Simulation summary

When a N vacancy in Mg2InSbN4 (Pmn21) is calculated with a hydrogen-like model (on r2SCAN's band mass) (remark: a hydrogen-like estimate), the DD-RSH-CAM donor ionization energy is 0.03 eV.